Q: What does PBEsol give for tetragonal calcium peroxide (CaO<sub>2</sub>) (space group I4/mmm)?
A: The cell volume V is 71.12 Å³ and the number of formula units Z is 2.

Q: What does r²SCAN give for hexagonal Zr<sub>2</sub>Se (space group P6<sub>3</sub>/mmc)?
A: The cell volume V is 131.6 Å³ and the number of formula units Z is 2.

Q: What does r²SCAN give for orthorhombic AgAsSe (space group Pna2<sub>1</sub>)?
A: The cell volume V (Z = 4) is 320.0 Å³.

Task: estimate the PBEsol result for monoclinic AgCu<sub>2</sub>RbTeSe (space group Cm).
Answer: cell volume V (Z = 2) 354.7 Å³ and volume per atom 29.56 Å³

Task: estimate the PBEsol result for Ti6ZnSb2 (space group P-62m).
Answer: cell volume V 157.3 Å³ and number of formula units Z 1

Task: estimate the LDA result for orthorhombic NiCoFe<sub>2</sub> (space group Pmmm).
Answer: cell volume V (4 atoms) 40.09 Å³

Task: estimate the optB88-vdW result for tetragonal TiLi<sub>4</sub>S<sub>4</sub> (space group I-42m).
Answer: cell volume V 367.5 Å³ and number of atoms in the cell 18

Q: What does LDA give for ε-titanium monoxide?
A: The cell volume V (Z = 3) is 58.79 Å³.

Task: estimate the r²SCAN result for Sc4Hf3ZrFe16 (space group Cmm2).
Answer: cell volume V (48 atoms) 698.9 Å³

Q: What does SevenNet-0 (machine-learned potential) give for Au2SiTe3 (space group Cm)?
A: The cell volume V (Z = 4) is 724.2 Å³ and the volume per atom is 30.18 Å³.

Q: What does r2SCAN+U give for johannsenite (MnCaSi<sub>2</sub>O<sub>6</sub>)?
A: The cell volume V (Z = 4) is 462.8 Å³.

Q: What does PBEsol give for monoclinic MoGeSi (space group C2/m)?
A: The cell volume V is 168.9 Å³ and the number of atoms in the cell is 12.

Task: estimate the r2SCAN+rVV10 result for orthorhombic In<sub>2</sub>YbTe<sub>4</sub> (space group Cccm).
Answer: cell volume V 929.3 Å³, number of atoms in the cell 28 and volume per atom 33.19 Å³

Q: What does HSE06 give for InAl2As2Sb (space group Cm)?
A: The cell volume V is 641.1 Å³ and the number of atoms in the cell is 24.

Task: estimate the PBE+D3(BJ) result for Re4Se5Te3 (space group P3m1).
Answer: cell volume V 251.0 Å³ and number of atoms in the cell 12

Q: What does r²SCAN give for MgO (space group Pm-3n)?
A: The cell volume V (12 atoms) is 173.3 Å³.

Task: estimate the r²SCAN result for monoclinic SnGe<sub>3</sub>S<sub>6</sub> (space group P2<sub>1</sub>).
Answer: cell volume V (20 atoms) 526.8 Å³ and volume per atom 26.34 Å³

Q: What does r2SCAN+U give for Sr5Cr3F19 (space group P1)?
A: The cell volume V is 739.8 Å³ and the number of atoms in the cell is 54.

Task: estimate the r²SCAN result for BaMgSF2 (space group P4mm).
Answer: cell volume V 92.25 Å³ and number of atoms in the cell 5

Q: What does SevenNet-0 (machine-learned potential) give for rhombohedral Pd<sub>3</sub>ZnPu<sub>2</sub> (space group R-3m) (remark: doubtful: it relaxed to a cell whose proportions differ from the given one's by over 8%)?
A: The cell volume V (hexagonal axes, Z = 3) is 353.7 Å³.

Q: What does MS-PBEl give for orthorhombic RuZr<sub>3</sub> (space group Immm)?
A: The cell volume V is 160.1 Å³, the number of atoms in the cell is 8 and the volume per atom is 20.02 Å³.

Q: What does PET-OMAD-S+D3(BJ) (machine-learned potential) give for orthorhombic Hg<sub>3</sub>Mg<sub>2</sub>Te<sub>3</sub>SSe (space group C222<sub>1</sub>)?
A: The cell volume V is 1177 Å³, the number of formula units Z is 4 and the volume per atom is 29.43 Å³.

Q: What does PBE+U give for orthorhombic Mn<sub>2</sub>HoBaO<sub>6</sub> (space group Cmmm)?
A: The cell volume V is 476.8 Å³ and the number of formula units Z is 4.

Q: What does PET-OMAD-S (machine-learned potential) give for Pt3PdGeSi3 (space group Pm)?
A: The cell volume V is 120.9 Å³ and the number of atoms in the cell is 8.

Task: estimate the r²SCAN result for tetragonal CuZrMg<sub>2</sub> (space group I4/mmm).
Answer: cell volume V 306.4 Å³ and number of formula units Z 4

Q: What does PET-MAD-S 1.6 (machine-learned potential) give for Cu3Au-type Ir<sub>3</sub>Pa?
A: The cell volume V is 68.11 Å³ and the number of atoms in the cell is 4.

Q: What does r2SCAN+D3(BJ) give for Se (space group P3121) (remark: doubtful: it relaxed to a cell whose proportions differ from the given one's by over 8%)?
A: The cell volume V (3 atoms) is 81.03 Å³ and the volume per atom is 27.01 Å³.

Q: What does r²SCAN give for rhombohedral Nb<sub>2</sub>Ca<sub>3</sub>O<sub>8</sub> (space group R-3m)?
A: The cell volume V (hexagonal axes) is 564.2 Å³ and the number of atoms in the cell is 39.

Q: What does OFR2 give for half-Heusler IrTiAs?
A: The cell volume V (12 atoms) is 203.9 Å³.

Task: estimate the r²SCAN result for cubic PtRh<sub>7</sub> (space group Fm-3m).
Answer: cell volume V 445.1 Å³ and number of atoms in the cell 32

Task: estimate the PBE result for tetragonal CuBa<sub>2</sub>NaO<sub>3</sub> (space group P4/mmm).
Answer: cell volume V (Z = 1) 137.7 Å³

Q: What does PBE give for MgBeSe4 (space group P21/c)?
A: The cell volume V (Z = 2) is 241.0 Å³ and the volume per atom is 20.08 Å³.